Computed values

RbCaCl3 [Pm-3m] / optB88-vdW / unit cell volume 152.6 Å³ / number of formula units Z 1
titanium technetium antimonide TiTc$_{2}$Sb [Fm-3m, cubic] / GGA-PBEsol / cell volume (16 atoms) 246.1 Å³
intermetallic WRu$_{2}$Zn [Fm-3m, cubic] / vdW-DF3-opt1 / volume of the unit cell 223.4 Å³ / number of formula units Z 4 / volume per atom 13.96 Å³
strontium rhodium titanium oxide Sr$_{3}$RhTi$_{2}$O$_{9}$ [P4/mmm, tetragonal] / r²SCAN / unit-cell volume (Z = 1) 179.7 Å³
Na2Br3 [R-3c] / GGA-PBEsol / conventional cell volume (hexagonal axes) 834.7 Å³ / number of atoms in the cell 30
intermetallic Sc$_{2}$IrNi$_{2}$Pt [C2/c, monoclinic] / HSE / volume of the unit cell (Z = 4) 362.9 Å³
palladium(II) selenide (PdSe) [P4$_{2}$/mbc, tetragonal] / HSE / unit cell volume 956.2 Å³ / number of atoms in the cell 48 / volume per atom 19.92 Å³
Zr2O [P-31m] / r2SCAN+D3(BJ) / cell volume (Z = 3) 141.2 Å³ / volume per atom 15.69 Å³
CaIn$_{2}$SiO$_{6}$ [Cc, monoclinic] / GGA-PBEsol / conventional cell volume 519.9 Å³ / number of formula units Z 4
polar Dion–Jacobson phase CsNdNb$_{2}$O$_{7}$ / r²SCAN / cell volume V 337.5 Å³ / number of formula units Z 2
MgAgP [F-43m] / GGA-PBEsol / cell volume V (Z = 4) 220.4 Å³ / volume per atom 18.36 Å³
Mn3(P2O7)2 [P1] / r2SCAN+U / unit-cell volume (42 atoms) 587.2 Å³ / volume per atom 13.98 Å³